DFT results

| formula | space group | theory | remark | result |
|---|---|---|---|---|
| cesium palladium sulfide (Cs2Pd3S4) | Fmmm, #69 | r²SCAN | - | total spin moment 0.00 μB per formula unit |
| sodium silver platinum chloride (NaAg2PtCl8) | P2/m, #10 | r2SCAN+rVV10 | - | total spin moment 0.00 μB/formula unit |
| brownmillerite Sr2MnAlO5 | - | r²SCAN | - | total spin moment 0.00 μB/formula unit |
| H2CoO2 | P-3m1 | r²SCAN | other calculations of this phase find no net moment | magnetic moment 3.0 μB/formula unit |